First-principles data

| formula | space group | method | result |
|---|---|---|---|
| AgCuHgS4Si | Pc, no. 7 | r2SCAN, harmonic, at constant volume | molar heat capacity at constant volume at 298 K (harmonic, r²SCAN) 178.4 J/(mol K) |
| ordered CaRhGe0.5Si0.5 | P4mm, no. 99 | r²SCAN | convex hull distance ΔE_hull 48 meV atom⁻¹; crystal binding energy relative to isolated atoms 4.79 eV atom⁻¹; density of states at the Fermi level 0.46 per eV per atom; bare electronic specific heat coefficient γ 3.30 mJ/(mol K²); ρ 5.39 g/cm³ |